β-Si₃N₄, silicon antisite on the nitrogen site, position 2c, fractional coordinates 1/3, 2/3, 0.25, growth conditions minimizing the defect's E_f
functional: r2SCAN with HSE06 band edges
remark: further charges may be stable
defect formation energy of the +3 charge state for E_F at the valence band edge: 1.59 eV
defect formation energy of the +2 charge state for E_F at the valence band edge: 1.79 eV
defect formation energy of the +1 charge state for E_F at the valence band edge: 2.21 eV
defect formation energy of the 0 charge state for E_F at the valence band edge: 5.84 eV
defect formation energy of the -1 charge state for E_F at the valence band edge: 10.12 eV